Simulation summary

- monoclinic Li3PaSe4 in P2/c: DFT (r2SCAN) energy above the ground-state hull 0.0 meV/atom, cohesive energy 4.18 eV per atom, mass per unit volume 5.30 g/cm^3, ΔHf (incl. SOC) -1.532 eV per atom
- triclinic PaSe2BrCl in P-1: r2SCAN+rVV10 energy above the ground-state hull 39 meV/atom, cohesive energy 4.52 eV per atom, mass per unit volume 5.57 g/cm^3